Calculated properties

## intermetallic SmZn2 in Imma
isotropic Eliashberg theory in r2SCAN results
superconducting T_c within the isotropic approximation to Eliashberg theory: 3.0 K

## Tb3ReB7 in Cmcm
isotropic Eliashberg theory in PBEsol results
superconducting T_c within the isotropic approximation to Eliashberg theory: 3.4 K